Computed values

DFT-PBEsol run on YAuInGa4 in P4/mmm finished: bulk modulus = 79 GPa